- F2FeNiO2 in Pc: PBE+U magnetic moment 0.00 μB per formula unit
- Al3CHf5 in P63/mcm: DFT (r2SCAN) magnetic moment 0.00 μB per formula unit
- C2TaZr in R-3m: DFT (r2SCAN) magnetic moment 0.00 μB per formula unit
- Hg2ZnO3 in Cmc21: DFT (r2SCAN) magnetic moment 0.00 μB per formula unit
- Cu2In2S5Zn in Cm: DFT (r2SCAN) magnetic moment 0.00 μB per formula unit
- Al2MoO6 in P42/mnm: DFT (PBEsol) magnetic moment 0.00 μB per formula unit
- C4FTh5 in C2/m: DFT (r2SCAN) magnetic moment 0.00 μB per formula unit
- Co4Ni in Immm: DFT (r2SCAN) magnetic moment 7.88 μB per formula unit
- MgMnSc2 in P4/mmm: DFT (PBEsol) magnetic moment 0.82 μB per formula unit
- CoFe14Mn in I4/mmm: DFT (r2SCAN) (remark: another spin order may be lower) magnetic moment 38.93 μB per formula unit
- AuI (gold(I) iodide) in P42/ncm: r²SCAN+rVV10 magnetic moment 0.00 μB per formula unit
- Bi4S9Sb2 in C2/c: r²SCAN+rVV10 magnetic moment 0.00 μB per formula unit
- NiHfSe2 in P3m1: r²SCAN+rVV10 magnetic moment 0.00 μB per formula unit
- Co2Ni2Ga3Hg in Fmmm: DFT (PBEsol) (remark: another spin order may be lower) magnetic moment 1.46 μB per formula unit
- Ti3Fe5Si2 in P4/mbm: DFT (r2SCAN) (remark: the magnetic order is undecided) magnetic moment 3.62 μB per formula unit
- Fe2CoMo3O12 in Cmm2: PBE+U (remark: another spin order may be lower) magnetic moment 3.01 μB per formula unit
- As2K2W in Ibam: DFT (r2SCAN) magnetic moment 0.00 μB per formula unit
- CoMoNb2 in Fm-3m: DFT (PBEsol) (remark: another spin order may be lower) magnetic moment 1.06 μB per formula unit
- Cl4MnTl2 in P21/m: r²SCAN+rVV10 magnetic moment 0.00 μB per formula unit
- As26Ga26GePb in R3m: r²SCANh magnetic moment 0.00 μB per formula unit
- CoO (cobalt(II) oxide) in Cmc21: DFT (PBEsol) magnetic moment 0.00 μB per formula unit
- SrSiF6 (strontium hexafluorosilicate) in R-3m: DFT (r2SCAN) magnetic moment 0.00 μB per formula unit
- ClCu3I2 in Cc: HSE06+D3 magnetic moment 0.00 μB per formula unit
- green phase Er211: RPBE (remark: in its own antiferromagnetic order; 4f moments left out) magnetic moment 0.00 μB per formula unit
- cubic potassium hexabromostannate in Fm-3m: rev-vdW-DF2 magnetic moment 0.00 μB per formula unit
- FeGeTa in P63mc: HSEsol (remark: another spin order may be lower) magnetic moment 1.86 μB per formula unit
- CsSi2BO6 in I41/acd: DFT (r2SCAN) magnetic moment 0.00 μB per formula unit
- LaPS in Pnma: hybrid DFT (HSE06) magnetic moment 0.00 μB per formula unit
- Rb2TlLu2F9 in P-3m1: hybrid DFT (HSE06) magnetic moment 0.00 μB per formula unit
- La3Mn2N3P2 in I4/mmm: MS-PBEl (remark: another spin order may be lower) magnetic moment 3.67 μB per formula unit
- Ag4IrO4 in I422: DFT (r2SCAN) magnetic moment 0.00 μB per formula unit
- Al6Ca3O13Zn in R3m: DFT (r2SCAN) magnetic moment 0.00 μB per formula unit